{"compound": "RhCa2SrO6", "space_group": "#14", "method": "r2SCAN meta-GGA", "cell volume per atom [Å3/atom]": 13.5}
{"compound": "ScY4Se5", "space_group": "#87", "method": "r2SCAN meta-GGA", "mean Bader charge on yttrium atoms [e]": 1.69, "mean Bader charge on scandium atoms [e]": 1.56, "mean Bader charge on selenium atoms [e]": -1.66}
{"compound": "Cu2Te2Se5", "space_group": "#12", "method": "r2SCAN with spin–orbit coupling", "remark": "The undoped crystal's own electrons and holes change the coefficient by 10 μV/K or more up to 10²¹ per cm³ at 300 K, up to 10²¹ at 600 K and up to 10²¹ at 900 K, and the second set's often at heavier doping and lower temperature too. Those values hang on the overlap, and on giving electrons and holes the same relaxation time. r2SCAN can close a real gap", "electrical conductivity divided by relaxation time (undoped, third-best conducting axis, 300 K) [×10¹⁸ per Ω m s]": 8.4, "electrical conductivity divided by relaxation time (undoped, third-best conducting axis, 600 K) [×10¹⁸ per Ω m s]": 12, "electrical conductivity divided by relaxation time (undoped, third-best conducting axis, 900 K) [×10¹⁸ per Ω m s]": 15}
{"compound": "zincite (zinc(II) oxide)", "system": "uniaxial [11-20] strain of +2%", "method": "HISS", "calculated lowest direct bandgap [eV]": 3.442, "elastic strain energy [meV atom⁻¹]": 2.041, "uniaxial stress σ (positive in tension) [GPa]": 2.805, "experiment": "unstrained ZnO (P63mc): band gap 3.44 eV"}
{"compound": "Hg2MoO3(SeO3)", "space_group": "Pbcm", "method": "r2SCAN meta-GGA", "electron occupation of the 2p subshell per oxygen atom": 4.8, "occupied O 2p band center relative to the valence band maximum [eV]": -2.97}
{"compound": "Zn2CdMg2Te5", "space_group": "#119", "method": "r2SCAN+rVV10", "shear modulus [GPa]": 17, "elastic modulus [GPa]": 44}
{"compound": "CaZnF4", "space_group": "I41/a", "method": "GW (G0W0@r2SCAN)", "calculated energy band gap [eV]": 9.90}
{"compound": "InBa4Sb3O12", "space_group": "#141", "method": "DD-r2SCANH with spin-orbit coupling", "calculated energy band gap [eV]": 1.95}